We ran r2SCAN on InSbO4 (#14) and found that its maximum phonon frequency is 772 cm⁻¹, its mean phonon frequency is 379 cm⁻¹, its θD (from mean phonon frequency) is 727 K, its largest gap in the vibrational density of states (VDOS) is 38 cm⁻¹, its vibrational zero-point energy is 70.5 meV per atom and its mass-specific isochoric heat capacity at 298 K is 0.370 J g⁻¹ K⁻¹.
When YSiO (#166) is calculated with r2SCAN, the maximum phonon frequency is 540 cm⁻¹, the highest long-wavelength LO phonon frequency ωLO is 539 cm⁻¹, the mean phonon frequency is 292 cm⁻¹, the θD (from mean phonon frequency) is 560 K, the largest gap in the vibrational density of states (VDOS) is 43 cm⁻¹ and the vibrational zero-point energy is 54.3 meV per atom.
When LiVO2(TeO3) (#19) is calculated with r2SCAN, the maximum phonon frequency is 962 cm⁻¹, the highest long-wavelength LO phonon frequency ωLO is 962 cm⁻¹, the mean phonon frequency is 381 cm⁻¹, the θD (from mean phonon frequency) is 732 K, the largest gap in the vibrational density of states (VDOS) is 70 cm⁻¹ and the vibrational zero-point energy is 70.9 meV per atom.
When MgSnTe2 (P3m1) is calculated with r²SCAN+rVV10, the maximum phonon frequency is 281 cm⁻¹, the highest long-wavelength LO phonon frequency ωLO is 281 cm⁻¹, the mean phonon frequency is 120 cm⁻¹, the θD (from mean phonon frequency) is 229 K, the largest gap in the vibrational density of states (VDOS) is 73 cm⁻¹ and the vibrational zero-point energy is 22.2 meV per atom.
We ran r²SCAN+rVV10 on Tb(OH)2Cl (#11) and found that its maximum phonon frequency is 3744 cm⁻¹, its highest long-wavelength LO phonon frequency ωLO is 3744 cm⁻¹, its mean phonon frequency is 741 cm⁻¹, its θD (from mean phonon frequency) is 1421 K, its largest gap in the vibrational density of states (VDOS) is 2862 cm⁻¹ and its vibrational zero-point energy is 137.8 meV per atom.
When rock-salt HoBi is calculated with r²SCAN+rVV10, the maximum phonon frequency is 137 cm⁻¹, the mean phonon frequency is 92 cm⁻¹, the θD (from mean phonon frequency) is 176 K, the largest gap in the vibrational density of states (VDOS) is 0 cm⁻¹, the vibrational zero-point energy is 17.0 meV per atom and the mass-specific isochoric heat capacity at 298 K is 0.131 J g⁻¹ K⁻¹.
We ran r2SCAN on EuSn (Cmcm) and found that its maximum phonon frequency is 153 cm⁻¹, its mean phonon frequency is 89 cm⁻¹, its θD (from mean phonon frequency) is 170 K, its largest gap in the vibrational density of states (VDOS) is 13 cm⁻¹, its vibrational zero-point energy is 16.5 meV per atom and its mass-specific isochoric heat capacity at 298 K is 0.181 J g⁻¹ K⁻¹.
We ran r²SCAN+rVV10 on C2H3N3S (#14) and found that its maximum phonon frequency is 3401 cm⁻¹, its highest long-wavelength LO phonon frequency ωLO is 3401 cm⁻¹, its mean phonon frequency is 996 cm⁻¹, its θD (from mean phonon frequency) is 1911 K, its largest gap in the vibrational density of states (VDOS) is 1499 cm⁻¹ and its vibrational zero-point energy is 185.2 meV per atom.